Computed values

Task: estimate the GW (G0W0 from r²SCAN) result for ordered Ge0.25Si0.75O2 (space group Cmmm) (on the lattice of SnSi3O8).
Answer: calculated smallest direct gap 5.551 eV

Task: estimate the DFT (r2SCAN) result for IrGa2Al6 (space group P-62m).
Answer: plasma frequency 6.58 eV, rms Fermi velocity 10.5 ×10⁵ m/s, resistivity times mean free path 12.4 ×10⁻¹⁶ Ω m², lowest plasma frequency 5.17 eV, highest plasma frequency 8.74 eV and resistivity times mean free path along best axis 7.30 ×10⁻¹⁶ Ω m²

Q: What does HISS give for BaV2O6·H2O (space group P2_12_12_1) (on the r2SCAN structure)?
A: The calculated least direct gap is 5.49 eV.

Task: estimate the r²SCAN+rVV10 result for the TbHg(110)/LaGa2(10-11) interface.
Answer: work of separation 1.89 J/m², shortest distance across 2.83 Å and contact potential 0.0152 eV

Q: What does HSE06, on the structure from r²SCAN+U give for nickel niobate (NiNb2O6) (space group P4_2/mnm)?
A: The electronic permittivity is 5.48.

Task: estimate the DFT (r2SCAN) result for ScCu3 (space group Pmmn).
Answer: absorption of a small sphere in water (400 to 700 nm) 20 μm²/μm³ and absorption of a small sphere in water (700 to 1350 nm) 5.8 μm²/μm³

Task: estimate the DFT-LDA result for a (010)-oriented Au3InAl surface (space group P2_1/m) (6.4 Å film).
Answer: density of states within about 0.2 eV of the Fermi level 0.391 states/eV per atom

Q: What does r²SCAN with HSE06 band edges give for a F-for-O substitution in β-lithium orthotantalate (space group C2/c) (site 8f at 0.2 0.12 0.37) (remark: further charges may be stable)?
A: The zero phonon line (hole capture at charge 0) is 4.50 eV, the relaxation energy (hole capture at charge 0) is 1.36 eV, the mean phonon energy (hole capture at charge 0) is 68 meV, the lower bound on the Huang Rhys factor (hole capture at charge 0) is 19.9, the classical barrier to nonradiative capture (hole capture at charge 0) is 1.82 eV and the emission peak if radiative (hole capture at charge 0) is 3.14 eV.

Q: What does DFT-LDA give for a (010)-oriented CdHgZnSe3 surface (space group Cm) (6.3 Å film)?
A: The surface ionization energy is 5.6 eV.

Task: estimate the r²SCAN+U result for CaLaNiFeO6 (space group Pc).
Answer: shear modulus 79.0 GPa, Young's modulus 204 GPa, Poisson ratio 0.29, density 5.82 g/cm³, hydrostatic bulk modulus 164 GPa and universal anisotropy index 0.04

Q: What does DFT (r2SCAN) give for the (211) surface of W7Mo24Ge (space group Fm-3m)?
A: The surface energy is 3.2 J/m2.

Q: What does DFT (r2SCAN) give for Zr4SnN3 (space group P63/mmc)?
A: The interband ε2 (3 eV) is 9.0 and the interband ε2 (5 eV) is 5.6.

Q: What does r²SCAN+rVV10 give for AmBr3 (space group Cmcm)?
A: The nearest neighbours (Am–Br) is 2.88 Å.

Task: estimate the r²SCAN with HSE06 band edges result for O on Te's site in BeTe (space group F-43m).
Answer: transition level above valence band (0/-2) 1.45 eV and transition level below conduction band (0/-2) 1.24 eV

Q: What does DFT (r2SCAN) give for a (01-12)-oriented MgB9N surface (space group R-3m) (outermost layer 4 B, subsurface 2 B, from the bulk band edges)?
A: The surface electron affinity is 4.5 eV.

Q: What does hybrid DFT (HSE06) give for a (110)-oriented Ga2TeS2 surface (space group I4_1md) (outermost layer Ga, subsurface a half layer of S and Te, from the bulk band edges)?
A: The surface ionization energy is 6.1 eV.

Task: estimate the r²SCAN+rVV10 result for C8H12N2NiO4S (space group Pmc2_1).
Answer: calculated least direct gap 3.39 eV

Task: estimate the r²SCAN+rVV10 result for Ag2CuCdBr6 (space group P1).
Answer: energy above hull 59 meV/atom, cohesive energy 2.62 eV/atom and density 5.61 g/cm³

Q: What does MACE-MPA-0 (machine-learned potential) give for Ir4Pt6Ni2CuAu3 (space group P1)?
A: The shear modulus (Hill average) is 62.77 GPa, the Young's modulus (Hill average) is 172.2 GPa, the Poisson's ratio (Hill average) is 0.372, the longitudinal speed of sound in a polycrystal is 4.060 km/s, the transverse speed of sound in a polycrystal is 1.833 km/s and the elastic Debye temperature is 249.2 K.

Q: What does r²SCAN+U give for MgCrSi2O6 (space group P21/c)?
A: The net moment is 0.0 μB/atom.

Task: estimate the r²SCAN+rVV10 result for amorphous Al65Ca19B16 oxynitride with 5% N (remark: a learned potential made the glass).
Answer: harmonic heat capacity (500 K) 0.998 J/(g K) and harmonic heat capacity (600 K) 1.05 J/(g K)

Task: estimate the r²SCAN+U result for a (11-1)-oriented Fe2O(SO4)2 surface (space group C2/m) (outermost layer O (out of OS), subsurface O, S (out of OS) and O, from the bulk band edges).
Answer: surface electron affinity 6.8 eV

Q: What does DFT (r2SCAN) give for NiAs on c-BN(001)?
A: The interface energy is 4.47 J/m².

Q: What does DFT (r2SCAN) give for Mn2Pd3Cu2 (space group C2/m)?
A: The field gradient Vzz (Mn) is -1.42 ×10²¹ V/m², the field gradient's asymmetry (Mn) is 0.89, the quadrupole coupling size (Mn) is 11.4 MHz, the highest NQR line (Mn) is 3.06 MHz, the field gradient Vzz (Cu) is -0.79 ×10²¹ V/m² and the field gradient's asymmetry (Cu) is 0.94.

Task: estimate the DFT (r2SCAN) result for a statistically disordered mixed crystal of (CuxIn1−x)2O (x = 0.875) (space group Pn-3m) (remark: The cell didn't keep the structure that is given, since its atoms lie 0.33 Å (rms) from their sites and it was strained by 4%, so its values are those of a distorted form).
Answer: mixing energy -2.9 meV/atom, interaction parameter -0.040 eV per shared site, density 6.23 g/cm³ and volume above Vegard's law 1.8 %

Q: What does r²SCAN+rVV10 give for Ti4CN (space group Imma)?
A: The ratio of the second-greatest to the greatest of the three principal plasma energies is 0.97, the share of sunlight that a flat surface absorbs is 45 %, the transmittance of daylight through a film 10 nm thick is 28 %, the plasmonic quality −ε1/ε2 at 1064 nm is 0.14, the reflectance at 1064 nm is 62 % and the contrast of the reflectance between polarisations at 1064 nm is 4 points.

Q: What does DFT (r2SCAN) give for Sc2Zr (space group R32)?
A: The states at the Fermi level per eV per atom of its element (Sc 3d) is 0.89 and the states at the Fermi level per eV per atom of its element (Zr 4d) is 1.07.

Q: What does r²SCAN and r²SCAN+rVV10 give for BaP3 (space group P2_1/c)?
A: The electronic permittivity is 8.97, the ionic permittivity is 6.09, the refractive index is 3.00, the birefringence is 0.392, the reflectance below the gap is 0.249 and the electronic polarisability is 17.3 Å³ per formula unit.

Task: estimate the DFT (r2SCAN) result for HfCoRhSn (space group F-43m).
Answer: magnetisation 0.36 T and spin polarisation at Fermi level 100 %

Q: What does r²SCAN+rVV10 give for Dy4Te3S4 (space group C2/m)?
A: The nearest neighbours (Dy–S) is 2.67 Å, the nearest neighbours (Te–Te) is 2.80 Å and the nearest neighbours (Dy–Te) is 3.08 Å.

Q: What does r²SCAN+rVV10 give for Y2BiSe (space group R-3m)?
A: The band centre from the Fermi level (filled shells, Se 4p) is -5.13 eV.

Q: What does DFT (r2SCAN) give for monazite-type calcium selenate (space group P2_1/c)?
A: The vibrational free energy (50 K) is 72 meV/atom, the vibrational free energy (100 K) is 70 meV/atom, the vibrational free energy (200 K) is 59 meV/atom, the vibrational free energy (298 K) is 41 meV/atom, the vibrational free energy (600 K) is -49 meV/atom and the vibrational free energy (1000 K) is -222 meV/atom.